Computed values

At the r²SCAN level, AgCuSc (P4/nmm) shows a free-carrier plasma frequency of 4.03 eV, a Fermi velocity v_F (rms) of 5.57 ×10⁵ m/s, a product of electrical resistivity ρ and carrier mean free path λ of 17.5 ×10⁻¹⁶ Ω m², a smallest principal plasma frequency of 3.27 eV, a largest principal plasma frequency of 4.37 eV and a resistivity–mean free path product along the best axis of 14.7 ×10⁻¹⁶ Ω m².